DFT results

formula  space group  case  theory  remark  result
Na<sub>2</sub>LiLaBr<sub>6</sub>  No. 146  -  r²SCAN+rVV10 shifted to the HSE06 gap  -  n(0) 1.75; ε<sub>inf</sub> 3.07; refractive index at 589 nm 1.78; long-wavelength birefringence 0.002; birefringence value (Δn) at λ = 589 nm 0.002; V<sub>d</sub> 35
Si<sub>28.2</sub>Y<sub>9.7</sub>Al<sub>2.4</sub>O<sub>29.8</sub>N<sub>29.8</sub> glass  -  -  r²SCAN+rVV10  a learned potential made the glass  mean Born effective charge (BEC) on aluminum atoms 2.79 e; mean Born effective charge (BEC) on nitrogen atoms -2.37 e; mean Born effective charge (BEC) on oxygen atoms -2.04 e; mean Born effective charge (BEC) on silicon atoms 3.17 e; mean Born effective charge (BEC) on yttrium atoms 3.70 e
ScMgIn  P63/mmc  -  DFT (r2SCAN)  -  elastic stiffness C11 126 GPa; elastic stiffness C12 46.5 GPa; elastic stiffness C13 17.3 GPa; elastic stiffness C33 146 GPa; elastic stiffness C44 29.7 GPa
orthorhombic ZnTa<sub>2</sub>O<sub>6</sub>  -  -  DFT (r2SCAN)  -  modulus of rigidity (G) 71.1 GPa; modulus of elasticity in tension 189 GPa; Poisson coefficient 0.33; volumetric mass density 8.53 g/cm³; bulk modulus 181 GPa; universal anisotropic index 0.26
MoPt9Cu2  P4/mmm  -  DFT (r2SCAN)  -  absorptive part ε<sub>2</sub> of the interband dielectric function averaged from 800 to 2500 nm 77
Hf2WSi2  P4/mbm  -  DFT (r2SCAN)  -  silicon electric field gradient (V<sub>zz</sub>) 1.93 ×10²¹ V/m²; asymmetry parameter of the electric field gradient at Si 0.26
Ba<sub>7</sub>Ti<sub>2</sub>Nb<sub>4</sub>O<sub>21</sub>  No. 166  at a temperature of 600 K  DFT (r2SCAN)  -  phonon frequency below which 50% of the heat is carried 55 cm⁻¹; phonon frequency below which 90% of the heat is carried 247 cm⁻¹
CuAlCr2Rh2S8  Imm2  -  DFT (r2SCAN)  -  heat of formation -0.9 eV/atom
Ca<sub>4</sub>SbBr<sub>5</sub>  No. 12  -  r²SCAN+rVV10  -  electron band mass 0.49 m_e
Zr<sub>3</sub>MnRh<sub>2</sub>  No. 65  -  DFT (r2SCAN)  -  manganese electric field gradient (V<sub>zz</sub>) 1.37 ×10²¹ V/m²; asymmetry parameter of the electric field gradient at Mn 0.36; magnitude of the Mn quadrupole coupling constant 10.9 MHz; highest Mn NQR frequency 3.19 MHz
InSI  Pnma  -  r²SCAN+rVV10  -  volume 35 Å³ per atom
YRhSi  No. 62  -  DFT (r2SCAN)  -  plasma energy 3.00 eV; root-mean-square Fermi velocity 3.88 ×10⁵ m/s; interconnect figure of merit ρλ 22.1 ×10⁻¹⁶ Ω m²; ω<sub>p</sub>,min 2.50 eV; ω<sub>p</sub>,max 3.55 eV; best-axis ρλ 15.5 ×10⁻¹⁶ Ω m²
Ca<sub>2</sub>Au<sub>3</sub>Al  No. 69  -  DFT (r2SCAN)  -  calcium 3d density of states at the Fermi energy per eV per calcium atom 0.43; gold 5d density of states at the Fermi energy per eV per gold atom 0.077; aluminum 3p density of states at the Fermi energy per eV per aluminum atom 1.14
Cr<sub>4</sub>N<sub>3</sub>  No. 139  -  DFT-PBEsol  doubtful  volume 9 Å³ per atom
SrZrO<sub>2</sub>S  No. 99  -  DFT (r2SCAN)  -  bulk modulus K 95 GPa
Sn5Sb4Te  Immm  -  r²SCAN+rVV10  -  interband imaginary permittivity ε″ at 3 eV 7.5; interband imaginary permittivity ε″ at 5 eV 2.7
GaV2S4  Imm2  -  DFT (r2SCAN)  -  plasma energy 0.66 eV; root-mean-square Fermi velocity 1.30 ×10⁵ m/s; interconnect figure of merit ρλ 168 ×10⁻¹⁶ Ω m²; ω<sub>p</sub>,min 0.55 eV; ω<sub>p</sub>,max 0.83 eV; best-axis ρλ 117 ×10⁻¹⁶ Ω m²
PtCu<sub>5</sub>Zn<sub>4</sub>  No. 12  -  DFT (r2SCAN)  -  interband imaginary permittivity ε″ at 3 eV 9.5; interband imaginary permittivity ε″ at 5 eV 6.3
DyCu(TeO3)2Cl  P21/c  -  DFT (r2SCAN)  -  hole effective mass m<sub>h</sub>* at 24° from [100] 28 m_e; m<sub>h</sub>* (∥ b) 39 m_e; m<sub>h</sub>* along [101] 42 m_e
K<sub>2</sub>CdGeS<sub>4</sub>  No. 82  -  DD-RSH-CAM  -  calculated band gap 4.3 eV
GaB<sub>2</sub>P<sub>3</sub>  No. 44  -  MACE-MPA-0 (machine-learned potential)  -  elastic-constant Debye temperature T<sub>D</sub> 534.1 K
Hf<sub>4</sub>SnC<sub>2</sub>S  No. 187  -  DFT (r2SCAN)  -  real relative permittivity (n² − k²) at 633 nm -2.3; ε″(633 nm) 16
S-Si glass (49 at.% Si, balance S)  -  -  r²SCAN with HSE06's shift  a learned potential made the glass  refractive index at 1550 nm 2.277
Sr4PbSe5  I4/m  -  hybrid DFT (HSE06)  -  calculated band gap 2.7 eV